| formula | space group | functional | result |
|---|---|---|---|
| ScPt₃B | P4mm, tetragonal | DFT (PBEsol) | cell volume 73.70 Å³; number of atoms in the cell 5 |
| Mg₃Ir₂Ag | P4/mmm, tetragonal | DFT (r2SCAN) | cell volume 94.08 Å³; number of atoms in the cell 6 |
| MnFeBi | P-62m, hexagonal | DFT (r2SCAN) | cell volume 167.9 Å³; number of atoms in the cell 9 |
| potassium tetrachloromanganate(II) (K₂MnCl₄) | I-42m, tetragonal | r2SCAN+U | cell volume (Z = 2) 576.0 Å³; volume per atom 41.14 Å³ |
| WZ indium phosphide | - | DFT (PBE) | cell volume 105.7 Å³; number of formula units Z 2 |
| K₃CuO₂F₂ | Immm, orthorhombic | r2SCAN+rVV10 | cell volume (Z = 4) 546.9 Å³ |
| La₁₁Cu₄Al₉ | Cmmm, orthorhombic | DFT (r2SCAN) | cell volume (Z = 2) 1217 Å³; volume per atom 25.36 Å³ |
| ZrNi₂Zn₃ | P6/mmm, hexagonal | hybrid DFT (HSE06) | cell volume (Z = 1) 85.32 Å³; volume per atom 14.22 Å³ |
| CsHS | P21/m | PET-OMAD-S (machine-learned potential) | cell volume (Z = 2) 176.4 Å³; volume per atom 29.40 Å³ |
| tantalum digermanide (TaGe₂) | P4/nmm, tetragonal | optB86b-vdW | cell volume 103.5 Å³; number of formula units Z 2 |
| PbTi2O6 | P-31m | hybrid DFT (HSE06) | cell volume 101.4 Å³; number of formula units Z 1; volume per atom 11.27 Å³ |
| MgRh4ZnGa2 | P4/mmm | PET-OMAD-S (machine-learned potential) | cell volume 107.9 Å³; number of formula units Z 1 |